First-principles data

## trigonal GeTe<sub>3</sub> in P-3m1
r²SCAN+rVV10 results
K<sub>0</sub>: 56 GPa

## tetragonal AlPt<sub>5</sub>Zn<sub>4</sub> in P4/mmm
r2SCAN results
K<sub>0</sub>: 197 GPa

## orthorhombic GeHfO<sub>4</sub> in Cmmm
PBEsol results
K<sub>0</sub>: 233 GPa
experimental value: GeHfO4 (I41/a): bulk modulus 242 GPa

## triclinic Bi<sub>2</sub>F<sub>12</sub>Mn in P1
r²SCAN+U results
K<sub>0</sub>: 30 GPa

## rhombohedral As<sub>12</sub>Sn<sub>3</sub>Sr<sub>14</sub> in R3
r²SCAN+rVV10 results
K<sub>0</sub>: 43 GPa

## tetragonal As<sub>4</sub>CuLa<sub>2</sub>Ni<sub>3</sub> in P-4m2
r2SCAN results
K<sub>0</sub>: 118 GPa

## ungemachite (K<sub>3</sub>Na<sub>8</sub>Fe(NO<sub>3</sub>)<sub>2</sub>(SO<sub>4</sub>)<sub>6</sub>·6H<sub>2</sub>O)
r²SCAN+U+rVV10 results
K<sub>0</sub>: 34 GPa

## cubic InIrLiTa in F-43m
PET-OMat-S (machine-learned potential) results
K<sub>0</sub>: 165 GPa

## hexagonal N<sub>3</sub>Sc<sub>2</sub>Ta in P6<sub>3</sub>/mmc
r2SCAN results
K<sub>0</sub>: 266 GPa

## La2RuSn4 in Amm2
r2SCAN results
K<sub>0</sub>: 69 GPa

## La3BiTe2 in P-3m1
r2SCAN results
K<sub>0</sub>: 55 GPa

## tetragonal MgSr<sub>5</sub>Zn<sub>2</sub> in I4/mcm
r2SCAN results
K<sub>0</sub>: 19 GPa

## orthorhombic ordered Sr<sub>0.75</sub>Ca<sub>0.25</sub>Se in Cmmm
r²SCAN+rVV10 results
K<sub>0</sub>: 48 GPa

## hexagonal CuLuSi in P6<sub>3</sub>mc
HSE06 results
K<sub>0</sub>: 98 GPa

## La4Sb2Te in I-42d
r²SCAN+rVV10 results
K<sub>0</sub>: 61 GPa

## monoclinic Cd<sub>3</sub>SSe<sub>2</sub> in Cc
r2SCAN results
K<sub>0</sub>: 54 GPa

## tetragonal AlGaSe<sub>4</sub>Sr in P4/nbm
HSE06 results
K<sub>0</sub>: 31 GPa

## orthorhombic ordered Ga<sub>0.25</sub>Al<sub>0.75</sub>As<sub>0.25</sub>Sb<sub>0.75</sub> in Amm2
PET-OMAD-S (machine-learned potential) results
K<sub>0</sub>: 52 GPa

## cubic MoNbW<sub>2</sub> in F-43m
r2SCAN results
K<sub>0</sub>: 272 GPa

## tetragonal InNi<sub>5</sub>P in P4/mmm
PBEsol results
K<sub>0</sub>: 194 GPa

## monoclinic Ca<sub>2</sub>N<sub>2</sub>O<sub>11</sub>Ti<sub>6</sub> in Cm
r2SCAN results
K<sub>0</sub>: 134 GPa

## hexagonal Ag<sub>2</sub>YZn<sub>3</sub> in P6/mmm
r2SCAN results
K<sub>0</sub>: 95 GPa

## tetragonal Cu<sub>2</sub>MgSnTe<sub>4</sub> in I-4
r²SCAN+rVV10 results
K<sub>0</sub>: 50 GPa

## monoclinic I<sub>6</sub>Pb<sub>2</sub>Sn in C2/m
rVV10 results
K<sub>0</sub>: 17 GPa

## YSc7 in Immm
r2SCAN results
K<sub>0</sub>: 52 GPa

## Ba4RhAg3 in R-3m
PET-MAD-S 1.6 (machine-learned potential) results
K<sub>0</sub>: 33 GPa

## monoclinic C<sub>4</sub>HfNb<sub>5</sub> in C2/m
r2SCAN results
K<sub>0</sub>: 234 GPa

## monoclinic Ba<sub>8</sub>GaZn<sub>2</sub> in C2/m
r2SCAN results
K<sub>0</sub>: 11 GPa

## hexagonal AgSnTm in P6<sub>3</sub>mc
r2SCAN results
K<sub>0</sub>: 81 GPa

## tetragonal AuLi<sub>2</sub>Pd in P4/mmm
r2SCAN results
K<sub>0</sub>: 70 GPa

## trigonal BaIn<sub>3</sub>LaZn in P3m1
HSE06 results
K<sub>0</sub>: 36 GPa

## tetragonal BeN<sub>2</sub>Ti in P-4m2
r²SCAN+rVV10 results
K<sub>0</sub>: 192 GPa